Computed values

HfRuCoSi in F-43m by PBEsol => elastic constant C12 186.9 GPa, elastic constant C44 73.66 GPa, maximum spin magnetic moment on a single atom 0.810 Bohr magnetons, direction-averaged Drude plasma frequency 2.884 eV, ⟨ρλ⟩ (orientational average) 22.29 10⁻¹⁶ Ω m², Hill-averaged Poisson ratio 0.366